{"compound": "tetragonal Sc3AgGa2", "space_group": "No. 123", "method": "r2SCAN meta-GGA", "rigidity modulus [GPa]": 27.3, "Young modulus [GPa]": 74.2, "Poisson coefficient": 0.36, "theoretical density [g/cc]": 5.54, "incompressibility K [GPa]": 85.8, "A^U": 14}
{"compound": "monoclinic RbKBe2Cl6", "space_group": "No. 15", "method": "r²SCAN+rVV10", "ΔE_hull [meV atom⁻¹]": 63, "atomisation energy per atom [eV atom⁻¹]": 3.68, "theoretical density [g/cc]": 2.08}
{"compound": "monoclinic YBiO4", "space_group": "No. 13", "system": "mobile electrons", "method": "r²SCAN+SOC", "peak relaxation-time-normalized power factor at 300 K [×10¹⁰ W/(m K² s)]": 2.6, "peak relaxation-time-normalized power factor at 600 K [×10¹⁰ W/(m K² s)]": 7.1, "peak relaxation-time-normalized power factor at 900 K [×10¹⁰ W/(m K² s)]": 13}
{"compound": "RbCd(NO2)3", "space_group": "R3", "method": "r2SCAN meta-GGA", "remark": "signs depend on the cell's orientation", "e11 [C/m²]": 0.16, "e14 [C/m²]": 0.02, "e15 [C/m²]": -0.06, "e22 [C/m²]": 0.03, "e31 [C/m²]": -0.05, "e33 [C/m²]": -0.01}